Computed values

compound & space group & case & measured & functional & remark & result \\
\hline
tetragonal SnTiSe & P4/nmm & - & - & PBEsol+DMFT & - & electronic heat capacity coefficient 3.867 mJ/(mol K²) \\
cubic SnBeCu$_6$S$_8$ & F$\bar{4}$3m & - & - & r²SCAN & - & energy above the ground-state hull 38 meV per atom; cohesive energy 3.82 eV/atom; D(E$_F$) 0.67 per eV per atom; γ$_{bare}$ 25.3 mJ/(mol K²); ρ 4.46 g/cm^3; heat of formation with spin-orbit effects included -0.442 eV/atom \\
orthorhombic ScLaGe$_2$ & Pnma & - & - & r²SCAN & - & energy above the ground-state hull 78 meV per atom; cohesive energy 4.79 eV/atom; D(E$_F$) 0.60 per eV per atom; γ$_{bare}$ 5.60 mJ/(mol K²); ρ 5.83 g/cm^3 \\
a-Hf$_{0.75}$Ti$_{0.25}$O$_2$ & - & - & - & r²SCAN+rVV10 & a learned potential made the glass & vibrational entropy S$_{vib}$ at 300 K 2.35 k_B per atom; zero point energy E$_{ZP}$ 69.5 meV per atom \\
rhombohedral Mo$_3$Se$_4$ & R$\bar{3}$ & - & - & r²SCAN & - & vibrational entropy S$_{vib}$ at T = 50 K 26.6 J/(mol K); vibrational entropy S$_{vib}$ at T = 100 K 80.5 J/(mol K); vibrational entropy S$_{vib}$ at T = 200 K 172.9 J/(mol K); vibrational entropy S$_{vib}$ at T = 298 K 236.6 J/(mol K); vibrational entropy S$_{vib}$ at T = 600 K 354.9 J/(mol K); vibrational entropy S$_{vib}$ at T = 1000 K 443.1 J/(mol K) \\
rhombohedral Fe$_4$Co$_4$CaSr$_7$O$_{24}$ & R3m & - & - & r²SCAN+U & - & energy above the ground-state hull 55 meV per atom; D(E$_F$) 0.13 per eV per atom; γ$_{bare}$ 12.4 mJ/(mol K²); ρ 5.54 g/cm^3 \\
hexagonal Ni$_5$Zn & P$\bar{6}$2m & in the MgNi$_5$ lattice & - & PBEsol+DMFT & - & electronic heat capacity coefficient 87.78 mJ/(mol K²) \\
cubic Co & Im$\bar{3}$m & - & Co (P63/mmc): Sommerfeld coefficient = 4.73 mJ/(mol K²) (low-temperature specific heat) & PBEsol+DMFT & - & electronic heat capacity coefficient 51.59 mJ/(mol K²) \\
Mg10Ir19B16 & I-43m & - & Sommerfeld coefficient = 52.2 mJ/(mol K²) & r²SCAN & - & energy above the ground-state hull 0.0 meV per atom; cohesive energy 6.11 eV/atom; D(E$_F$) 0.26 per eV per atom; γ$_{bare}$ 27.4 mJ/(mol K²); ρ 11.45 g/cm^3; heat of formation with spin-orbit effects included -0.501 eV/atom \\
cubic IrFeP & F$\bar{4}$3m & - & - & r²SCAN & - & energy above the ground-state hull 204 meV per atom; cohesive energy 5.36 eV/atom; D(E$_F$) 0.56 per eV per atom; γ$_{bare}$ 3.96 mJ/(mol K²); ρ 11.57 g/cm^3; heat of formation with spin-orbit effects included -0.287 eV/atom \\
HfTi2Zn3 & P4/mmm & - & - & PBEsol+DMFT & - & electronic heat capacity coefficient 3.804 mJ/(mol K²) \\
triclinic VRhSe$_4$ & P$\bar{1}$ & - & - & r²SCAN+rVV10 & - & energy above the ground-state hull 103 meV per atom; cohesive energy 4.20 eV/atom; D(E$_F$) 0.51 per eV per atom; γ$_{bare}$ 7.20 mJ/(mol K²); ρ 6.44 g/cm^3 \\
Y2RhSn2 & C2/m & - & - & r²SCAN & - & energy above the ground-state hull 0.0 meV per atom; cohesive energy 4.95 eV/atom; D(E$_F$) 0.47 per eV per atom; γ$_{bare}$ 5.55 mJ/(mol K²); ρ 7.15 g/cm^3; heat of formation with spin-orbit effects included -0.912 eV/atom \\
tetragonal IrYAsO & P4/nmm & - & - & r²SCAN & - & energy above the ground-state hull 46 meV per atom; cohesive energy 6.25 eV/atom; D(E$_F$) 0.25 per eV per atom; γ$_{bare}$ 2.32 mJ/(mol K²); ρ 9.45 g/cm^3; heat of formation with spin-orbit effects included -1.995 eV/atom \\
YInSe3 & R3m & - & - & r²SCAN+rVV10 & - & vibrational entropy S$_{vib}$ at T = 50 K 29.0 J/(mol K); vibrational entropy S$_{vib}$ at T = 100 K 77.0 J/(mol K); vibrational entropy S$_{vib}$ at T = 200 K 148.5 J/(mol K); vibrational entropy S$_{vib}$ at T = 298 K 195.0 J/(mol K); vibrational entropy S$_{vib}$ at T = 600 K 280.0 J/(mol K); vibrational entropy S$_{vib}$ at T = 1000 K 343.5 J/(mol K) \\
TiRhAg2Al8 & P422 & on the lattice of TiRhCu2Al8 & - & PBEsol+DMFT & - & electronic heat capacity coefficient 19.84 mJ/(mol K²) \\